AlCu2Ti (Fm-3m) | the RPA on formation and cohesion (on PBEsol's orbitals) | E_coh (RPA): 3.82 eV atom⁻¹